With r²SCAN+rVV10, we obtain for Cd3HgTe4 (P-4m2) a C11 of 65.0 GPa, a C12 of 25.9 GPa, a C13 of 37.6 GPa, a C33 of 53.1 GPa, a C44 of 19.5 GPa and a C66 of 7.8 GPa.
With HSE06, we obtain for Ba2TlF8 (Imm2) a calculated band gap in one spin channel of 5.79 eV.
Calculations on electrons in InN (F-43m) with r²SCAN+SOC (remark: The undoped crystal's own electrons and holes change the coefficient by 10 μV/K or more up to 10¹⁸ per cm³ at 300 K, up to 10¹⁹ at 600 K and up to 10¹⁹ at 900 K, and the second set's often at heavier doping and lower temperature too. Those values hang on the gap, and on giving electrons and holes the same relaxation time. r2SCAN can close a real gap. HSE06 gives these bands a gap of 0.48 eV) yield a thermopower at 600 K for a doping level of 1e+18 cm⁻³ of -55 μV/K and a thermopower at 600 K for a doping level of 1e+19 cm⁻³ of -72 μV/K.
With r2SCAN, we obtain for KSc2F7 (Cmmm) an energy above the convex hull of 0.0 meV/atom, a cohesion energy of 5.57 eV/atom and a ρ_calc of 3.11 g cm⁻³.
With PBEsol, we obtain for WMoSrS6 (C2/m) an average volume per atom of 22.9 Å3/atom.
With r2SCAN, we obtain for WZn3N4 (Pmn2_1) an ε(0) of 12.3.
Calculations on HgAgNaSiTe4 (I-4) with r2SCAN yield an electron effective mass of 0.12 m_e.
Calculations on a missing silicon atom in Na3SiSe4 (P2_1/c) (site 4e at 0.11 0.22 0.03, in the growth that favours it most) with r²SCAN+rVV10 with HSE06 band edges (remark: further charges may be stable) yield a defect formation energy with EF halfway between the VBM and CBM of 0.87 eV.
With r2SCAN, we obtain for Mn2NbTi (P4/mmm) a Drude plasma energy ħΩ_p of 5.57 eV, an RMS Fermi velocity of 5.79 ×10⁵ m/s, a ρλ of 9.74 ×10⁻¹⁶ Ω m², a smallest principal plasma frequency of 5.52 eV, an ωp,max of 5.66 eV and a resistivity × MFP along the best axis of 9.56 ×10⁻¹⁶ Ω m².
With PBEsol, we obtain for tetragonal AgTmTe2 a largest single-site spin moment (m_max) of 1.455 μB.
With r2SCAN, we obtain for MoDyO4Cl (C2/m) (remark: 4f levels left out) a slope of Eg versus pressure of 4.1 meV/GPa, a calculated derivative of the band gap with respect to ln V of -0.33 eV, a calculated change in the smallest direct energy gap per unit volumetric strain of -0.99 eV and an inverse volume compressibility of 80.5 GPa.
Calculations on Sn2SeTe (Cm) (+0.5% uniaxial strain along [100]) with HSE06 yield a calculated lowest direct bandgap of 1.073 eV.
Calculations on LaRhPd4 (Cmmm) with r2SCAN yield a Re εr at 633 nm wavelength of -5.3 and an imaginary part of the dielectric function at 633 nm of 22.
With r²SCAN+SOC, we obtain for AuCsS2 (P4/mbm) an Eg (r2SCAN+SOC) of 1.22 eV.
With r²SCAN+rVV10, we obtain for Tb2BaS4 (Pnma) (at 600 K) a 50% quantile of the κL-weighted phonon frequency distribution of 43 cm^-1 and a 90% quantile of the κL-weighted phonon frequency distribution of 104 cm^-1.
With PET-MAD-S 1.6+D3(BJ) (machine-learned potential), we obtain for In7P2As3Sb2 (R3m) an average volume per atom of 28.9 Å3/atom.